Calculated properties

## Ga3ZnAs4 [I-42m, tetragonal]
DFT-r2SCAN results
cell volume V (16 atoms): 361.4 Å³

## Al4Sb3P [P-43m]
PET-OMAD-S (machine-learned potential) results
cell volume V: 213.4 Å³
number of formula units Z: 1

## Hg3SbF6 [P-31m, trigonal]
r²SCAN+rVV10 results
cell volume V: 164.0 Å³
number of formula units Z: 1
volume per atom: 16.40 Å³

## Pt2NbSe3Te3 [P3m1, trigonal]
rVV10 results
cell volume V (9 atoms): 224.5 Å³
volume per atom: 24.94 Å³

## CaAg2H2Cl2 [P4/mmm, tetragonal]
DFT (LDA) results
cell volume V: 133.8 Å³
number of formula units Z: 1
volume per atom: 19.11 Å³

## SiGe [P63/mmc]
DFT (LDA) results
cell volume V: 68.98 Å³
number of atoms in the cell: 4

## In4AsSb3 [Pmm2]
DFT-HSE06 results
cell volume V: 265.5 Å³
number of atoms in the cell: 8

## Cd2MgSTe2 [I-4m2, tetragonal]
PET-OMAD-S (machine-learned potential) results
cell volume V: 365.7 Å³
number of atoms in the cell: 12

## AlTiNbC [P3m1, trigonal]
PET-OMAD-S (machine-learned potential) results
cell volume V: 223.1 Å³
number of formula units Z: 4

## Ti2S2SeTe [P3m1, trigonal]
rVV10 results
cell volume V: 133.4 Å³
number of formula units Z: 1

## Cu2HgSiSe4 [I-42m]
PBEsol+D3(BJ) results
cell volume V: 343.9 Å³
number of atoms in the cell: 16

## BiIn2Pt4Ti4Sb [I-4, tetragonal]
r²SCAN+D3(BJ)-ATM results
cell volume V (Z = 2): 478.9 Å³

## AlGaIn2NP3 [Cm, monoclinic]
PET-OMAD-S (machine-learned potential) results
cell volume V: 323.0 Å³
number of atoms in the cell: 16

## Cd3InGa2Sb3S3 [Cm]
DFT-PBEsol results
cell volume V: 662.8 Å³
number of atoms in the cell: 24

## ordered Ga0.5Al0.5P [R3m, rhombohedral]
DFT-PBEsol results
cell volume V (hexagonal axes): 243.6 Å³
number of atoms in the cell: 12

## rocksalt InN
LAK results
cell volume V: 104.1 Å³
number of atoms in the cell: 8